Calculated properties

Br5CoK3 [I4/mcm, #140] was studied in r²SCAN+U+rVV10, where its shortest Co–Br bond length equals 2.40 Å and its shortest K–Br bond length equals 3.22 Å.
Within DFT-r2SCAN, AgCl3Li2 [Immm, #71] is found to have a lowest Γ-point phonon frequency excluding acoustic modes (imaginary reported as negative) of -95.43 1/cm.